compound, symmetry, case, method, result
SeF, No. 1, -, r2SCAN with spin–orbit coupling, valence-band spin splitting 55 meV; SOC-induced conduction-band spin splitting 44 meV
orthorhombic nickel germanide, No. 62, "(011) surface, nonmagnetic calculation", r2SCAN, γ_surf 1.32 J/m²